DFT-HSE06 gives Ba2Mg6In in P-3m1 a mean atomic volume of 30.7 Å3/atom.